{"formula": "La6ZnGa", "sg": "I4/mmm", "xc": "r²SCAN", "field gradient Vzz (Ga) [×10²¹ V/m²]": -2.13, "field gradient's asymmetry (Ga)": 0.00, "quadrupole coupling size (Ga) [MHz]": 8.79, "highest NQR line (Ga) [MHz]": 4.39}
{"formula": "Na4EuGe2Te6", "sg": "#5", "xc": "r2SCAN+rVV10", "field gradient Vzz (Eu) [×10²¹ V/m²]": -2.18, "field gradient's asymmetry (Eu)": 0.01, "quadrupole coupling size (Eu) [MHz]": 47.7, "highest NQR line (Eu) [MHz]": 14.3, "field gradient Vzz (Ge) [×10²¹ V/m²]": -4.47, "field gradient's asymmetry (Ge)": 0.05}
{"formula": "TlYS2", "sg": "#166", "xc": "r2SCAN+rVV10", "field gradient Vzz (Tl) [×10²¹ V/m²]": -7.58, "field gradient's asymmetry (Tl)": 0.00, "field gradient Vzz (Y) [×10²¹ V/m²]": 1.69, "field gradient's asymmetry (Y)": 0.00, "field gradient Vzz (S) [×10²¹ V/m²]": 1.08, "field gradient's asymmetry (S)": 0.00}
{"formula": "Na2AcAlH8", "sg": "#10", "xc": "r²SCAN", "field gradient Vzz (Na) [×10²¹ V/m²]": -1.03, "field gradient's asymmetry (Na)": 0.28, "quadrupole coupling size (Na) [MHz]": 2.60, "highest NQR line (Na) [MHz]": 1.32, "field gradient Vzz (Ac) [×10²¹ V/m²]": 30.5, "field gradient's asymmetry (Ac)": 0.65}
{"formula": "Mg4PdSb", "sg": "C2/c", "xc": "r²SCAN", "field gradient Vzz (Pd) [×10²¹ V/m²]": -11.3, "field gradient's asymmetry (Pd)": 0.23, "quadrupole coupling size (Pd) [MHz]": 180, "highest NQR line (Pd) [MHz]": 53.5, "field gradient Vzz (Sb) [×10²¹ V/m²]": 8.31, "field gradient's asymmetry (Sb)": 0.74}
{"formula": "Cs2CoSe2", "sg": "#72", "xc": "r2SCAN+rVV10", "field gradient Vzz (Cs) [×10²¹ V/m²]": -5.17, "field gradient's asymmetry (Cs)": 0.44, "quadrupole coupling size (Cs) [MHz]": 0.428, "highest NQR line (Cs) [MHz]": 0.090, "field gradient Vzz (Co) [×10²¹ V/m²]": -2.04, "field gradient's asymmetry (Co)": 0.68}
{"formula": "MgZr2Ir3", "sg": "P4/mmm", "xc": "r²SCAN", "field gradient Vzz (Mg) [×10²¹ V/m²]": -0.38, "field gradient's asymmetry (Mg)": 0.00, "quadrupole coupling size (Mg) [MHz]": 1.84, "highest NQR line (Mg) [MHz]": 0.552, "field gradient Vzz (Zr) [×10²¹ V/m²]": -0.81, "field gradient's asymmetry (Zr)": 0.00}
{"formula": "CuAuZn5", "sg": "#74", "xc": "r²SCAN", "field gradient Vzz (Cu) [×10²¹ V/m²]": 1.15, "quadrupole coupling size (Cu) [MHz]": 6.14, "highest NQR line (Cu) [MHz]": 3.07}
{"formula": "TiTaMnRh", "sg": "#99", "xc": "r²SCAN", "field gradient Vzz (Ti) [×10²¹ V/m²]": -0.46, "field gradient's asymmetry (Ti)": 0.00, "quadrupole coupling size (Ti) [MHz]": 2.76, "highest NQR line (Ti) [MHz]": 0.590, "field gradient Vzz (Ta) [×10²¹ V/m²]": 2.84, "field gradient's asymmetry (Ta)": 0.00}
{"formula": "B3AsO6", "sg": "#15", "xc": "r²SCAN", "field gradient Vzz (As) [×10²¹ V/m²]": -31.1, "field gradient's asymmetry (As)": 0.53, "quadrupole coupling size (As) [MHz]": 234, "highest NQR line (As) [MHz]": 122}
{"formula": "CsNa2Sn2Cl7", "sg": "#44", "xc": "r2SCAN+rVV10", "field gradient Vzz (Cs) [×10²¹ V/m²]": -1.50, "field gradient's asymmetry (Cs)": 0.28, "quadrupole coupling size (Cs) [MHz]": 0.124, "highest NQR line (Cs) [MHz]": 0.026, "field gradient Vzz (Na) [×10²¹ V/m²]": 0.26, "field gradient's asymmetry (Na)": 0.66}
{"formula": "VFePd6", "sg": "#123", "xc": "r²SCAN", "field gradient Vzz (V) [×10²¹ V/m²]": -1.63, "field gradient's asymmetry (V)": 0.00, "quadrupole coupling size (V) [MHz]": 2.05, "highest NQR line (V) [MHz]": 0.440, "field gradient Vzz (Fe) [×10²¹ V/m²]": 0.98, "field gradient's asymmetry (Fe)": 0.00}
{"formula": "LaFe9Al4", "sg": "#140", "xc": "r²SCAN", "field gradient Vzz (La) [×10²¹ V/m²]": -7.13, "field gradient's asymmetry (La)": 0.00, "quadrupole coupling size (La) [MHz]": 35.5, "highest NQR line (La) [MHz]": 7.61, "field gradient Vzz (Al) [×10²¹ V/m²]": -1.79, "field gradient's asymmetry (Al)": 0.09}
{"formula": "Ba3PtIn", "sg": "C2/m", "xc": "r²SCAN", "field gradient Vzz (In) [×10²¹ V/m²]": -7.40, "field gradient's asymmetry (In)": 0.52, "quadrupole coupling size (In) [MHz]": 138, "highest NQR line (In) [MHz]": 22.5}
{"formula": "Cs2InVBr6", "sg": "#225", "xc": "r2SCAN+U+rVV10", "field gradient Vzz (Br) [×10²¹ V/m²]": 22.7, "field gradient's asymmetry (Br)": 0.14, "quadrupole coupling size (Br) [MHz]": 169, "highest NQR line (Br) [MHz]": 85.0}
{"formula": "CaAu2Al5", "sg": "#71", "xc": "r²SCAN", "field gradient Vzz (Ca) [×10²¹ V/m²]": 3.23, "field gradient's asymmetry (Ca)": 0.01, "quadrupole coupling size (Ca) [MHz]": 3.19, "highest NQR line (Ca) [MHz]": 0.683}